According to GGA-PBEsol, NbHfTaC₃ in Imm2 has a conventional cell volume (Z = 2) of 136.1 Å³ and a volume per atom of 11.34 Å³. According to PBE+D3, Ni2In-type rubidium sulfide in P6₃/mmc has a cell volume (Z = 2) of 199.8 Å³.